Simulation summary

compound; symmetry; theory; result
LaZrSbO6; P312; r2SCAN; "rms displacement at 298 K (O, c) 0.092 Å; rms displacement at 298 K (O, perpendicular to c) 0.088 Å"
AgCuIn2Se4; I-4; r²SCAN+rVV10; "rms displacement at 298 K (Ag, c) 0.171 Å; rms displacement at 298 K (Ag, perpendicular to c) 0.180 Å; rms displacement at 298 K (Cu, c) 0.152 Å; rms displacement at 298 K (Cu, perpendicular to c) 0.154 Å; rms displacement at 298 K (In, c) 0.120 Å; rms displacement at 298 K (In, perpendicular to c) 0.124 Å"
Ni2HfGeO6; R3; r²SCAN+U; "rms displacement at 298 K (Ni, c) 0.064 Å; rms displacement at 298 K (Ni, perpendicular to c) 0.061 Å; rms displacement at 298 K (Hf, c) 0.055 Å; rms displacement at 298 K (Hf, perpendicular to c) 0.055 Å; rms displacement at 298 K (Ge, c) 0.055 Å; rms displacement at 298 K (Ge, perpendicular to c) 0.053 Å"
NaCu3F7; C2/c; r2SCAN; "rms displacement at 298 K (F, a) 0.128 Å; rms displacement at 298 K (F, b) 0.129 Å; rms displacement at 298 K (F, c) 0.118 Å"
II-Ni4Nb2O9; -; r²SCAN+U; "rms displacement at 298 K (Ni, a) 0.068 Å; rms displacement at 298 K (Ni, b) 0.064 Å; rms displacement at 298 K (Ni, c) 0.071 Å; rms displacement at 298 K (Nb, a) 0.059 Å; rms displacement at 298 K (Nb, b) 0.061 Å; rms displacement at 298 K (Nb, c) 0.054 Å"
TiCl4; P2_1/c; r²SCAN+rVV10; "rms displacement at 298 K (Ti, a) 0.174 Å; rms displacement at 298 K (Ti, b) 0.169 Å; rms displacement at 298 K (Ti, c) 0.175 Å; rms displacement at 298 K (Cl, a) 0.217 Å; rms displacement at 298 K (Cl, b) 0.214 Å; rms displacement at 298 K (Cl, c) 0.216 Å"
Ba2Ni2ClF7; P2_1/m; r²SCAN+U; "rms displacement at 298 K (Ba, a) 0.104 Å; rms displacement at 298 K (Ba, b) 0.089 Å; rms displacement at 298 K (Ba, c) 0.088 Å; rms displacement at 298 K (Ni, a) 0.084 Å; rms displacement at 298 K (Ni, b) 0.079 Å; rms displacement at 298 K (Ni, c) 0.084 Å"
HgInAsSe; R3m; r²SCAN+rVV10; "rms displacement at 298 K (Se, c) 0.123 Å; rms displacement at 298 K (Se, perpendicular to c) 0.151 Å"
MnSc2TeO8; Cmmm; r²SCAN+U; "rms displacement at 298 K (Mn, a) 0.053 Å; rms displacement at 298 K (Mn, b) 0.060 Å; rms displacement at 298 K (Mn, c) 0.051 Å; rms displacement at 298 K (Sc, a) 0.066 Å; rms displacement at 298 K (Sc, b) 0.073 Å; rms displacement at 298 K (Sc, c) 0.053 Å"
CuInSeS; Cc; r2SCAN; "rms displacement at 298 K (Cu, a) 0.137 Å; rms displacement at 298 K (Cu, b) 0.136 Å; rms displacement at 298 K (Cu, c) 0.128 Å; rms displacement at 298 K (In, a) 0.110 Å; rms displacement at 298 K (In, b) 0.107 Å; rms displacement at 298 K (In, c) 0.108 Å"
Y4O4S3; Amm2; r2SCAN; "rms displacement at 298 K (Y, a) 0.071 Å; rms displacement at 298 K (Y, b) 0.066 Å; rms displacement at 298 K (Y, c) 0.075 Å; rms displacement at 298 K (O, a) 0.072 Å; rms displacement at 298 K (O, b) 0.070 Å; rms displacement at 298 K (O, c) 0.088 Å"
CaLaGa3S7; P21; r2SCAN; "rms displacement at 298 K (Ga, a) 0.097 Å; rms displacement at 298 K (Ga, b) 0.103 Å; rms displacement at 298 K (Ga, c) 0.100 Å; rms displacement at 298 K (S, a) 0.108 Å; rms displacement at 298 K (S, b) 0.122 Å; rms displacement at 298 K (S, c) 0.126 Å"
NiCrTiS4; Imma; r2SCAN; "rms displacement at 298 K (Ni, a) 0.078 Å; rms displacement at 298 K (Ni, b) 0.084 Å; rms displacement at 298 K (Ni, c) 0.095 Å; rms displacement at 298 K (Cr, a) 0.077 Å; rms displacement at 298 K (Cr, b) 0.072 Å; rms displacement at 298 K (Cr, c) 0.083 Å"
PrCr2Si2C; P4/mmm; r2SCAN; "rms displacement at 298 K (C, c) 0.075 Å; rms displacement at 298 K (C, perpendicular to c) 0.063 Å"
K2BiScTe4; P2/m; r²SCAN+rVV10; "rms displacement at 298 K (K, a) 0.149 Å; rms displacement at 298 K (K, b) 0.146 Å; rms displacement at 298 K (K, c) 0.138 Å; rms displacement at 298 K (Bi, a) 0.111 Å; rms displacement at 298 K (Bi, b) 0.106 Å; rms displacement at 298 K (Bi, c) 0.126 Å"
Zr2MoO4(PO4)2; Pbcn; r2SCAN; "rms displacement at 298 K (Zr, a) 0.076 Å; rms displacement at 298 K (Zr, b) 0.075 Å; rms displacement at 298 K (Zr, c) 0.075 Å; rms displacement at 298 K (Mo, a) 0.105 Å; rms displacement at 298 K (Mo, b) 0.072 Å; rms displacement at 298 K (Mo, c) 0.070 Å"
CaSn2F6; C2/c; r2SCAN; "rms displacement at 298 K (Ca, a) 0.113 Å; rms displacement at 298 K (Ca, b) 0.129 Å; rms displacement at 298 K (Ca, c) 0.121 Å; rms displacement at 298 K (Sn, a) 0.117 Å; rms displacement at 298 K (Sn, b) 0.132 Å; rms displacement at 298 K (Sn, c) 0.132 Å"
Ba2Sc2(B2O5)(BO3)2; C2/c; r2SCAN; "rms displacement at 298 K (Ba, a) 0.095 Å; rms displacement at 298 K (Ba, b) 0.099 Å; rms displacement at 298 K (Ba, c) 0.101 Å; rms displacement at 298 K (Sc, a) 0.074 Å; rms displacement at 298 K (Sc, b) 0.082 Å; rms displacement at 298 K (Sc, c) 0.077 Å"
GeS; P21/m; r²SCAN+rVV10; "rms displacement at 298 K (Ge, b) 0.100 Å; rms displacement at 298 K (Ge, c) 0.137 Å; rms displacement at 298 K (S, b) 0.101 Å"
Sr3TiGe2O9; P-3m1; r2SCAN; "rms displacement at 298 K (Sr, c) 0.071 Å; rms displacement at 298 K (Sr, perpendicular to c) 0.071 Å; rms displacement at 298 K (Ti, c) 0.056 Å; rms displacement at 298 K (Ti, perpendicular to c) 0.056 Å; rms displacement at 298 K (Ge, c) 0.050 Å; rms displacement at 298 K (Ge, perpendicular to c) 0.050 Å"
Tl2PbHfS4; C2/c; r²SCAN+rVV10; "rms displacement at 298 K (Tl, a) 0.157 Å; rms displacement at 298 K (Tl, b) 0.152 Å; rms displacement at 298 K (Tl, c) 0.151 Å; rms displacement at 298 K (Pb, a) 0.136 Å; rms displacement at 298 K (Pb, b) 0.116 Å; rms displacement at 298 K (Pb, c) 0.118 Å"
MnP-type PdSi; Pnma; r2SCAN; "rms displacement at 298 K (Pd, a) 0.068 Å; rms displacement at 298 K (Pd, b) 0.082 Å; rms displacement at 298 K (Pd, c) 0.069 Å; rms displacement at 298 K (Si, a) 0.075 Å; rms displacement at 298 K (Si, b) 0.077 Å; rms displacement at 298 K (Si, c) 0.074 Å"
YMoO3; Pnma; r²SCAN+U; "rms displacement at 298 K (O, a) 0.085 Å; rms displacement at 298 K (O, b) 0.106 Å; rms displacement at 298 K (O, c) 0.090 Å"
Ca3Cr3N5; P-1; r2SCAN; "rms displacement at 298 K (Ca, a) 0.099 Å; rms displacement at 298 K (Ca, b) 0.098 Å; rms displacement at 298 K (Ca, c) 0.085 Å; rms displacement at 298 K (Cr, a) 0.068 Å; rms displacement at 298 K (Cr, b) 0.079 Å; rms displacement at 298 K (Cr, c) 0.071 Å"
Mn2TiO6; P-31m; r²SCAN+U; "rms displacement at 298 K (Mn, c) 0.053 Å; rms displacement at 298 K (Mn, perpendicular to c) 0.048 Å; rms displacement at 298 K (Ti, c) 0.057 Å; rms displacement at 298 K (Ti, perpendicular to c) 0.062 Å; rms displacement at 298 K (O, c) 0.064 Å; rms displacement at 298 K (O, perpendicular to c) 0.062 Å"
La2CoTiO6; P21/c; r²SCAN+U; "rms displacement at 298 K (La, a) 0.075 Å; rms displacement at 298 K (La, b) 0.077 Å; rms displacement at 298 K (La, c) 0.074 Å; rms displacement at 298 K (Co, a) 0.066 Å; rms displacement at 298 K (Co, b) 0.067 Å; rms displacement at 298 K (Co, c) 0.067 Å"
Na2ZrSe3; C2/m; r2SCAN; "rms displacement at 298 K (Na, a) 0.148 Å; rms displacement at 298 K (Na, b) 0.142 Å; rms displacement at 298 K (Na, c) 0.144 Å; rms displacement at 298 K (Zr, a) 0.102 Å; rms displacement at 298 K (Zr, b) 0.099 Å; rms displacement at 298 K (Zr, c) 0.111 Å"
orthorhombic BiVO4; -; r2SCAN; "rms displacement at 298 K (Bi, a) 0.093 Å; rms displacement at 298 K (Bi, b) 0.095 Å; rms displacement at 298 K (Bi, c) 0.103 Å; rms displacement at 298 K (V, a) 0.071 Å; rms displacement at 298 K (V, b) 0.078 Å; rms displacement at 298 K (V, c) 0.084 Å"
LaAgO3; Pbcm; r2SCAN; "rms displacement at 298 K (Ag, a) 0.083 Å; rms displacement at 298 K (Ag, b) 0.069 Å; rms displacement at 298 K (Ag, c) 0.061 Å; rms displacement at 298 K (La, a) 0.070 Å; rms displacement at 298 K (La, b) 0.076 Å; rms displacement at 298 K (La, c) 0.068 Å"
Ba4SbAsO; I4mm; r²SCAN+rVV10; "rms displacement at 298 K (Ba, c) 0.133 Å; rms displacement at 298 K (Ba, perpendicular to c) 0.135 Å; rms displacement at 298 K (Sb, c) 0.098 Å; rms displacement at 298 K (Sb, perpendicular to c) 0.117 Å; rms displacement at 298 K (As, c) 0.104 Å; rms displacement at 298 K (As, perpendicular to c) 0.122 Å"
Pb3P4O13; P-1; r2SCAN; "rms displacement at 298 K (O, a) 0.121 Å; rms displacement at 298 K (O, b) 0.119 Å; rms displacement at 298 K (O, c) 0.121 Å"
CuBSe2; C2/m; r2SCAN; "rms displacement at 298 K (Cu, a) 0.096 Å; rms displacement at 298 K (Cu, b) 0.151 Å; rms displacement at 298 K (Cu, c) 0.174 Å; rms displacement at 298 K (B, a) 0.092 Å; rms displacement at 298 K (B, b) 0.109 Å; rms displacement at 298 K (B, c) 0.089 Å"